[r²SCAN] VO2 (010) surface in C2, monoclinic: surface energy = 0.8 J/m2
[PBEsol+DMFT] NaFeAlH6 in P312, trigonal, (0001) in-plane biaxial strain of -0.75%: largest lasting moment of a d shell in the paramagnet = 0.000 μB, largest instantaneous moment of a d shell = 1.294 μB
[r²SCAN] H-phase Ti2CS: mean interband ε2 from 800 to 2500 nm = 37
[r²SCAN+rVV10] C3H9N9O2 in P21: electron mass (at 10° from c) = 9.1 m_e, electron mass (along b) = 16 m_e, electron mass (at 10° from the normal to the bc plane) = 23 m_e
[r²SCAN] BaSr3Mg in C2/m, monoclinic: states at the Fermi level = 0.95 per eV per atom
[r²SCAN] Mg4ZrAg in P4/mmm, tetragonal: shear modulus = 35.8 GPa, Young's modulus = 89.0 GPa, Poisson ratio = 0.24, density = 3.96 g/cm³, hydrostatic bulk modulus = 56.8 GPa, universal anisotropy index = 1.8
[r²SCAN with HSE06 band edges] BeCdSi2P4 in I-4, tetragonal, substitutional aluminum on the silicon site, 2b site (0, 0, 0.5), under growth conditions most favorable to the defect: formation energy with Fermi level in mid gap = 0.10 eV
[r²SCAN+U] Ca3ZnCoO6 in C2/c, monoclinic: Neel temperature = 2.5 K, mean field temperature = 3.8 K, Curie Weiss temperature = -1.6 K, magnon bandwidth = 2.6 meV, fastest magnon speed = 1.2 km/s, slowest magnon speed = 0.47 km/s
[r²SCAN] BaCaAg4 in P6/mmm: mean Bader basin volume (Ba) = 30.5 Å³, mean Bader basin volume (Ca) = 14.3 Å³, mean Bader basin volume (Ag) = 28.4 Å³
[r²SCAN] ZnAl4As4Se in R3m, rhombohedral, T = 300 K: median free path (heat carriers) = 110 nm, median speed (heat carriers) = 2.7 km/s, median lifetime (heat carriers) = 42 ps
[r²SCAN+rVV10] C2H7N3S in P21/c: nearest neighbours (H–N) = 1.01 Å, nearest neighbours (C–H) = 1.09 Å, nearest neighbours (C–N) = 1.33 Å, nearest neighbours (C–S) = 1.71 Å
[HSE] Na2NiPd2O6 in C2/m: sizes of the largest moments within atomic spheres (Ni) = 1.70 μB
[r²SCAN] AlZr4N2S in P-6m2, hexagonal: plasma frequency = 3.96 eV, rms Fermi velocity = 5.25 ×10⁵ m/s, resistivity times mean free path = 17.3 ×10⁻¹⁶ Ω m², lowest plasma frequency = 2.56 eV, highest plasma frequency = 4.50 eV, resistivity times mean free path along best axis = 13.6 ×10⁻¹⁶ Ω m²
[r²SCAN] wurtzite LiBr in P63mc, hexagonal: electrons per atom (filled shells, Br 4p) = 5.8, band centre from the valence band top (filled shells, Br 4p) = -0.94 eV
[r²SCAN] Sr3MgSi2O8 in C2/c, monoclinic: bulk modulus = 110 GPa
[r²SCAN+rVV10] FrAu2As in Cmcm: field gradient Vzz (Fr) = 11.2 ×10²¹ V/m², field gradient's asymmetry (Fr) = 0.80, field gradient Vzz (As) = 3.80 ×10²¹ V/m², field gradient's asymmetry (As) = 0.04, quadrupole coupling size (As) = 28.6 MHz, highest NQR line (As) = 14.3 MHz